Calculated properties

Zr$_2$Pd$_2$GaBi in #122
functional: r²SCAN
isochoric specific heat at 298 K: 0.212 J/(g K)

FeIn(AsO$_4$)$_2$ in #119
functional: r2SCAN+U
isochoric specific heat at 298 K: 0.491 J/(g K)

La$_2$MgPdO$_6$ in #148
functional: r²SCAN
isochoric specific heat at 298 K: 0.391 J/(g K)

SrMnAsF in #129
functional: r²SCAN
isochoric specific heat at 298 K: 0.394 J/(g K)

Ba$_2$CaAl$_2$P$_4$ in #12
functional: r2SCAN+rVV10
isochoric specific heat at 298 K: 0.411 J/(g K)

Ba2GeAs2 in P21/c
functional: r2SCAN+rVV10
isochoric specific heat at 298 K: 0.242 J/(g K)

GdSI in #59
functional: r2SCAN+rVV10
isochoric specific heat at 298 K: 0.225 J/(g K)

AlSiO$_3$ in #162
functional: r²SCAN
isochoric specific heat at 298 K: 0.741 J/(g K)

Ba$_3$Lu$_4$O$_9$ in #155
functional: r²SCAN
isochoric specific heat at 298 K: 0.272 J/(g K)

Y$_2$CBr$_2$ in #166
functional: r2SCAN+rVV10
isochoric specific heat at 298 K: 0.325 J/(g K)

Sr$_4$TeS$_3$ in #166
functional: r2SCAN+rVV10
isochoric specific heat at 298 K: 0.332 J/(g K)

diopside (CaMgSi2O6) in C2/c
functional: r²SCAN
isochoric specific heat at 298 K: 0.760 J/(g K)

AlVW$_2$O$_8$ in #13
functional: r2SCAN+U
isochoric specific heat at 298 K: 0.374 J/(g K)

Cs$_2$PbO$_2$ in #2
functional: r2SCAN+rVV10
isochoric specific heat at 298 K: 0.228 J/(g K)

Sr$_3$LaP$_3$ in #198
functional: r2SCAN+rVV10
isochoric specific heat at 298 K: 0.335 J/(g K)